Simulation summary

Na3TeF (space group Pm-3m), uniaxial strain ε = +2.4% along [111] / DFT-PBEsol / lowest optical phonon at the zone centre (negative if imaginary) 95.97 cm⁻¹ / mean electronic relative permittivity 4.166 / long-wavelength refractive index (mean over directions) 2.041 / birefringence (extraordinary less ordinary index) 0.020
MgGa2PbN4 (space group Pmm2) / PET-MAD-S 1.6 (machine-learned potential) / lowest optical phonon at the zone centre (negative if imaginary) 101.5 cm⁻¹
ordered Hf1.5Ti0.5CSe (space group P-3m1) / SevenNet-l3i5 (machine-learned potential) / lowest optical phonon at the zone centre (negative if imaginary) 33.63 cm⁻¹
WTi3SSe7 (space group P3m1), using the WMo3SSe7 cell parameters / r²SCAN+D3(BJ) / lowest optical phonon at the zone centre (negative if imaginary) 14.78 cm⁻¹